Simulation summary

We ran derived from VASP (r2SCAN) and from the RPA on formation and cohesion (on r2SCAN's orbitals) on RbNi2In9 [P6/mmm, hexagonal] and found that its absolute deviation of the functional's formation energy E_f from the RPA value is 0.038 eV per atom.